{"formula": "Nb1 Ni8 V3", "sg": "No. 71", "xc": "DFT-HSE06", "unit cell volume (Z = 2) [Å³]": 279.0, "volume per atom [Å³]": 11.62}
{"formula": "Ba2Ni3", "sg": "P-3m1", "xc": "DFT-PBEsol", "unit cell volume (5 atoms) [Å³]": 133.4}
{"formula": "Hg1 Sn1 Sr1", "sg": "No. 186", "xc": "PET-MAD-S 1.6 (machine-learned potential)", "unit cell volume [Å³]": 175.4, "number of formula units Z": 2}
{"formula": "Mg2 N2 Zr1", "sg": "No. 164", "xc": "DFT-r2SCAN", "unit cell volume (5 atoms) [Å³]": 68.41, "volume per atom [Å³]": 13.68}
{"formula": "delafossite copper gallium oxide", "xc": "r2SCAN+D3(BJ)-ATM", "unit cell volume (hexagonal axes, Z = 3) [Å³]": 129.8}
{"formula": "CaSnO2Se", "sg": "Amm2", "xc": "CHGNet 0.3.0 (machine-learned potential)", "unit cell volume [Å³]": 179.0, "number of atoms in the cell": 10}
{"formula": "O1 S7 Ti4", "sg": "No. 1", "xc": "MACE-MPA-0 (machine-learned potential)", "remark": "doubtful", "unit cell volume (Z = 1) [Å³]": 249.0}
{"formula": "spinel Y2CdS4", "sg": "Fd-3m", "xc": "PET-OMat-S (machine-learned potential)", "unit cell volume (Z = 8) [Å³]": 1441}
{"formula": "Au2 Lu1", "sg": "No. 139", "xc": "PET-MAD (a learned potential that was trained on r2SCAN), at its own relaxed structure and not DFT's", "unit cell volume (6 atoms) [Å³]": 118.0, "volume per atom [Å³]": 19.67}
{"formula": "anatase hafnium oxide", "xc": "PET-OMAD-S (machine-learned potential)", "unit cell volume (12 atoms) [Å³]": 165.5, "volume per atom [Å³]": 13.79}
{"formula": "YSc4N5", "sg": "R-3m", "xc": "DFT-PBEsol", "unit cell volume (hexagonal axes, 30 atoms) [Å³]": 353.7}
{"formula": "ScFeBC", "sg": "P4/nmm", "xc": "MACE-MPA-0 (machine-learned potential)", "unit cell volume (8 atoms) [Å³]": 87.26}
{"formula": "NbRe4", "sg": "I4/mmm", "xc": "DFT-PBEsol", "unit cell volume [Å³]": 151.5, "number of formula units Z": 2}
{"formula": "In2S", "sg": "Cmcm", "xc": "DFT-r2SCAN", "unit cell volume (12 atoms) [Å³]": 296.5}
{"formula": "W2CrO9", "sg": "Cmmm", "xc": "DFT-PBE", "unit cell volume (Z = 2) [Å³]": 348.9, "volume per atom [Å³]": 14.54}
{"formula": "Co2 Ni3 Pd2", "sg": "No. 8", "xc": "DFT-HSE06", "remark": "doubtful: the cell isn't fully relaxed", "unit cell volume (Z = 2) [Å³]": 181.9, "volume per atom [Å³]": 12.99}
{"formula": "ordered Rb0.5Li2.5Bi", "sg": "No. 156", "xc": "optB88-vdW", "unit cell volume [Å³]": 220.9, "number of atoms in the cell": 8}
{"formula": "Bi1 Ge2 Sb3 Te8", "sg": "No. 6", "xc": "rev-vdW-DF2", "unit cell volume [Å³]": 441.4, "number of atoms in the cell": 14, "volume per atom [Å³]": 31.53}
{"formula": "Mg2 Pt1", "sg": "No. 139", "xc": "DFT-r2SCAN", "unit cell volume (6 atoms) [Å³]": 103.7}
{"formula": "Gd2 Mo1 O6", "sg": "No. 19", "xc": "DFT-r2SCAN", "unit cell volume [Å³]": 481.7, "number of formula units Z": 4}
{"formula": "B2 MgTl", "sg": "Pm-3m", "xc": "DFT-r2SCAN", "unit cell volume [Å³]": 47.88, "number of formula units Z": 1, "volume per atom [Å³]": 23.94}
{"formula": "C1 N2 S1 Sr6", "sg": "No. 123", "xc": "DFT-r2SCAN", "unit cell volume (10 atoms) [Å³]": 249.5, "volume per atom [Å³]": 24.95}
{"formula": "Al1 N5 Sc2 Y2", "sg": "No. 160", "xc": "DFT-PBEsol", "unit cell volume (hexagonal axes, 30 atoms) [Å³]": 355.3}
{"formula": "Ce2 Na3 Pu1 S6", "sg": "No. 12", "xc": "DFT-r2SCAN", "unit cell volume [Å³]": 589.4, "number of atoms in the cell": 24}
{"formula": "Ba1 Ca1 Y4", "sg": "No. 123", "xc": "SevenNet-0 (machine-learned potential)", "unit cell volume [Å³]": 227.4, "number of formula units Z": 1}
{"formula": "In1 Nb1 O3", "sg": "No. 148", "xc": "r2SCAN+rVV10", "unit cell volume (hexagonal axes) [Å³]": 504.3, "number of atoms in the cell": 30}
{"formula": "Al2 Hf1 Ti2", "sg": "No. 127", "xc": "MACE-MPA-0 (machine-learned potential)", "unit cell volume [Å³]": 174.5, "number of atoms in the cell": 10}
{"formula": "alpha-tin", "xc": "DFT-PBE", "unit cell volume (8 atoms) [Å³]": 292.9}
{"formula": "rock-salt potassium hydride", "xc": "PET-OMat (a learned potential that was trained on PBE), at its own relaxed structure and not DFT's", "unit cell volume [Å³]": 185.4, "number of atoms in the cell": 8, "volume per atom [Å³]": 23.18}
{"formula": "Co2 Fe1 Ga1 In3", "sg": "No. 12", "xc": "DFT-r2SCAN", "remark": "doubtful", "unit cell volume (Z = 2) [Å³]": 231.1}
{"formula": "Al2 Ba1 La6 N6 Th1", "sg": "No. 38", "xc": "DFT-r2SCAN", "unit cell volume (32 atoms) [Å³]": 675.5}
{"formula": "millerite-type nickel selenide", "xc": "r2SCAN+rVV10", "unit cell volume (hexagonal axes) [Å³]": 283.1, "number of atoms in the cell": 18}